F6 Ga1 In1 in R-3
functional: HSE06 hybrid DFT
remark: or more
minimum vertical separation between the two lowest conduction bands near the CBM (HSE06): 3 eV
smallest vertical energy difference, up to 5 eV, between the electron band and the next band near the conduction band edge in HSE06: 5.00 eV

In1 O6 Te1 Tl1 in P321, carriers: electrons
functional: HSE06 hybrid DFT
remark: or more
minimum vertical separation between the two lowest conduction bands near the CBM (HSE06): 3 eV